Calculated properties

| crystal | space group | functional | interband ε2 (3 eV) | interband ε2 (5 eV) |
|---|---|---|---|---|
| SrPd2Zn4 | P42/mnm | r2SCAN meta-GGA | 11 | 4.8 |